Computed values

At the DFT (r2SCAN) level, GdPdZn₂ [Cmcm, orthorhombic] shows a unit cell volume of 294.4 Å³, a number of atoms in the cell of 16 and a volume per atom of 18.40 Å³.
According to r2SCAN+rVV10, InLaO [P4/nmm, tetragonal] has a unit-cell volume of 141.3 Å³, a number of atoms in the cell of 6 and a volume per atom of 23.54 Å³.
At the DFT-PBEsol level, Ge₄Mg₂S₃Se₃ [Cm, monoclinic] shows a unit-cell volume of 482.2 Å³ and a number of formula units Z of 2.
According to hybrid DFT (HSE06), AgSb₃Te₄ [I4/mmm, tetragonal] has a cell volume of 471.7 Å³ and a number of formula units Z of 2.
At the DFT (r2SCAN) level, Nb₃S₆Sn [P6₃22, hexagonal] shows a unit-cell volume (Z = 2) of 426.2 Å³.
At the HSE12s+SOC level, C₂TaW₂ [Immm, orthorhombic] shows a cell volume of 118.4 Å³ and a number of atoms in the cell of 10.
According to rVV10, Nb₂S [P4/nmm, tetragonal] has a unit cell volume (Z = 2) of 107.7 Å³.
At the PET-OMAD-S (machine-learned potential) level, SrAg5 [P6/mmm] shows a cell volume of 124.9 Å³ and a number of formula units Z of 1.